Calculated properties

compound & symmetry & functional & result \\
\hline
InAl3N3As & P3m1 & PBEsol & unit cell volume 113.8 Å³; number of atoms in the cell 8; volume per atom 14.23 Å³ \\
Nb2MoCo & P4/mmm & r2SCAN & conventional cell volume 62.83 Å³; number of atoms in the cell 4; volume per atom 15.71 Å³ \\
AuCuSn2 & P-3m1 & r2SCAN & cell volume 82.56 Å³; number of atoms in the cell 4 \\
B1 PbTe & - & PBEsol & unit cell volume (Z = 4) 265.8 Å³ \\
Ti4RuAu & P4/mmm & LDA & cell volume V 91.42 Å³; number of formula units Z 1 \\
K2CaThF8 & I-4m2 & r2SCAN & conventional cell volume (24 atoms) 384.2 Å³ \\
Co2Sn2Ge & P6/mmm & r2SCAN & cell volume 566.1 Å³; number of formula units Z 6 \\
TiMo3 & Fm-3m & r2SCAN & volume of the unit cell (Z = 4) 249.0 Å³ \\
B3P2As & Imm2 & r2SCAN & conventional cell volume 147.4 Å³; number of formula units Z 2 \\
CsAl2I7 & Pnma & r2SCAN & cell volume V (Z = 4) 1843 Å³ \\
Ba2Ir2BGe2 & C2/m & PET-OMAD-S (machine-learned potential) & unit-cell volume 315.3 Å³; number of formula units Z 2; volume per atom 22.52 Å³ \\
NbMo5CN5 & Pm & PET-MAD-S 1.6 (machine-learned potential) & unit-cell volume (12 atoms) 123.7 Å³ \\
BaLaCuTeSeS & Pnma & r2SCAN+rVV10 & unit cell volume (24 atoms) 645.8 Å³ \\
CsBa2PI2 & P-6m2 & PBE+D3 & cell volume V (6 atoms) 269.4 Å³; volume per atom 44.89 Å³ \\
CsRbAg2Br6 & I-4m2 & BEEF-vdW & cell volume V (20 atoms) 704.7 Å³ \\
Ta2NbN5 & C2/m & r2SCAN & volume of the unit cell (16 atoms) 201.4 Å³ \\